Computed values

1. Ba-Pd-In compound BaPd6In12 (R-3m): r2SCAN resistivity × MFP, worst axis 23.9 ×10⁻¹⁶ Ω m²